Computed values

Calculations on rhombohedral SrCaSbI (R3m, #160) with PBEsol yield a directionally averaged hole effective mass (harmonic mean) of 0.458 m₀, a Hill shear modulus of 14.61 GPa, a Young's modulus (Voigt–Reuss–Hill average) of 36.87 GPa, a stiffness matrix element C11 of 49.79 GPa and a stiffness matrix element C12 of 17.43 GPa.